DFT results

C15 Laves phase BaPd2 in Fd-3m / DFT-r2SCAN / cell volume 514.6 Å³ / number of formula units Z 8